Simulation summary

Hf2Ru (P-3m1) / r2SCAN meta-GGA / unit cell volume (Z = 2) 109.5 Å³